Computed values

Cs₂MoOCl₅ (space group I4mm, no. 107) by r²SCAN+D3(BJ) (remark: another spin order may be lower) => total magnetic moment per formula unit 1.00 μB
Mo₄MnSiB₂ (space group I4/mcm, no. 140) by r²SCAN => magnetic moment per formula unit 0.00 μB
Dy2InTe (space group Cmcm) by r²SCAN+rVV10 (remark: 4f moments left out) => total spin moment 0.00 μB per formula unit
V₃BN (space group Cmcm, no. 63) by r²SCAN => magnetic moment per formula unit 0.00 μB
2H-BaNiO₃ (space group P6₃/mmc, no. 194) by r²SCAN => total spin moment per formula unit 0.00 μB
Tl₂Cr₃Te₆ (space group C2/m, no. 12) by r²SCAN+rVV10 => magnetic moment 8.5 μB per formula unit
TlHgF₃ (space group Pnma, no. 62) by r²SCAN+rVV10 => total spin moment 0.00 μB per formula unit
Nd₂CdTe₄ (space group Fd3̄m, no. 227) by r²SCAN (remark: 4f moments left out) => total magnetization per formula unit 0.00 μ_B
RbCo₂O₆ (space group Fd3̄m, no. 227) by r²SCAN => magnetic moment 5.00 μB per formula unit
La₂MnO₄ (space group P4₂/ncm, no. 138) by PBE+U => net moment per formula unit 0.00 μB
Sr2ZrRuO6 (space group I4/m) by TM (remark: another spin order may be lower) => magnetic moment 2.0 μB per formula unit
Al₂SeS (space group P2/m, no. 10) by r²SCAN+D4 => net moment 0.00 μB/formula unit
AgPd₃O₃ (space group Pmm2, no. 25) by r²SCAN => net magnetic moment 0.00 μB/formula unit
CoPd2Ni3 (space group C2) by GGA-PBEsol (remark: another spin order may be lower) => net moment per formula unit 4.49 μB
η2-CuAl (space group C2/m, no. 12) by r²SCAN => magnetic moment 0.00 μB per formula unit
Li₂Mo₃Se₄ (space group P1, no. 1) by r²SCANh => magnetic moment per formula unit 0.00 μB